First-principles data

[LDA+SOC] bct Sn (I4/mmm): unit cell volume = 51.15 Å³, number of atoms in the cell = 2
[GGA-PBE] tetragonal Sc3TiAs2 (P4/mmm, no. 123): cell volume (Z = 2) = 226.9 Å³, volume per atom = 18.91 Å³
[r²SCAN] orthorhombic Ba2Ir2In (Immm, no. 71): conventional cell volume (Z = 2) = 270.2 Å³, volume per atom = 27.02 Å³
[LDA] tetragonal BaAuGa2Al (I-4m2, no. 119): unit cell volume = 213.5 Å³, number of atoms in the cell = 10